- Al3AuRh2Zr3 (space group P-62m), Au_Zr^{×}, cell size N_atoms = 27: r²SCAN+SOC density of states within about 0.4 eV of the Fermi energy 0.445 states/eV per atom
- La2Ir3ZnGe4 (space group C222): mBEEF density of states within about 0.4 eV of the Fermi energy 0.564 states/eV per atom
- Co2FeGe2 (space group Pmma), Au_Co (11-fold site), sublattice concentration 1/12: HSE12 density of states within about 0.4 eV of the Fermi energy 0.179 states/eV per atom, spin polarisation near the Fermi level 41.06 %, net μ_spin per cell 33.99 μ_B, maximum local spin moment 3.258 μ_B
- W2V5Ti (space group I4/mmm), Hf_Ti, sublattice concentration 1/4: HISS density of states within about 0.4 eV of the Fermi energy 0.850 states/eV per atom
- ZnNi2Sc3 (space group P4/mmm): N12 density of states within about 0.4 eV of the Fermi energy 0.749 states/eV per atom
- MnCo3Ga2 (space group P-3m1), at 6 GPa: PBEsol density of states within about 0.4 eV of the Fermi energy 0.636 states/eV per atom, spin polarisation near the Fermi level 44.36 %, maximum local spin moment 2.642 μ_B
- SnCu2MgSe2S2 (space group P2), superlattice, 1/1 stacking: PBEsol density of states within about 0.4 eV of the Fermi energy 0.208 states/eV per atom
- Pt3RhSc3 (space group R-3), Pd_Rh (14-fold site), sublattice concentration 1/4: HSE06 density of states within about 0.4 eV of the Fermi energy 0.383 states/eV per atom
- AlPt5 (space group P-62m), v_Al^{×}, cell size N_atoms = 36: r²SCAN+SOC density of states within about 0.4 eV of the Fermi energy 0.973 states/eV per atom
- NiCoB (space group Fdd2): PBEsol density of states within about 0.4 eV of the Fermi energy 0.886 states/eV per atom
- Rh3BSn (space group I4/mcm), Ga_Sn, sublattice concentration 1/6: rMS-RPBEl density of states within about 0.4 eV of the Fermi energy 0.522 states/eV per atom
- GaFe2Ti (space group P4/mmm): r²SCAN-L density of states within about 0.4 eV of the Fermi energy 1.002 states/eV per atom, maximum local spin moment 0.329 μ_B
- Al8PbV15C8 (space group P3m1): OFR2 density of states within about 0.4 eV of the Fermi energy 0.562 states/eV per atom
- Fe5Si2Ge (space group I4/mmm): LDA density of states within about 0.4 eV of the Fermi energy 0.704 states/eV per atom, spin polarisation near the Fermi level 12.99 %, maximum local spin moment 2.280 μ_B
- RhNb (space group P4/mmm), Na_Nb, sublattice concentration 1/16: HISS density of states within about 0.4 eV of the Fermi energy 0.690 states/eV per atom
- SnTa3 (space group Pm-3n), In_Ta, sublattice concentration 1/24: HSE06 density of states within about 0.4 eV of the Fermi energy 0.577 states/eV per atom
- Sc2Pt8P (space group P4/mmm), at 3 GPa: N12 density of states within about 0.4 eV of the Fermi energy 0.383 states/eV per atom
- Al3Hf4 (space group P6/mmm), Y_Hf (14-fold site), +3% equibiaxial strain parallel to (0001), Y doping level 6.25%: WC density of states within about 0.4 eV of the Fermi energy 0.531 states/eV per atom
- Nb2Cr3Fe (space group R-3m), Ti substituting for Nb, 1 in 8: PBEsol density of states within about 0.4 eV of the Fermi energy 1.311 states/eV per atom, spin polarisation near the Fermi level 5.24 %, net μ_spin per cell 3.979 μ_B, maximum local spin moment 0.823 μ_B
- Y5InGa2 (space group I4/mcm), neutral O interstitial, 32-atom cell: r²SCAN+D3(BJ)-ATM density of states within about 0.4 eV of the Fermi energy 0.724 states/eV per atom
- rock-salt HfN (space group Fm-3m), Cd_Hf, doped with 3.7% cadmium: PBEsol density of states within about 0.4 eV of the Fermi energy 0.270 states/eV per atom
- Nb2TaN3 (space group P31m), at the lattice parameters of TaW2N3: r2SCAN density of states within about 0.4 eV of the Fermi energy 0.298 states/eV per atom
- Al5CoTa (space group P4/mmm): WC density of states within about 0.4 eV of the Fermi energy 0.479 states/eV per atom
- HgGeSb2 (space group I-42d), Si substituting for Ge, 1 in 10: PBEsol density of states within about 0.4 eV of the Fermi energy 0.137 states/eV per atom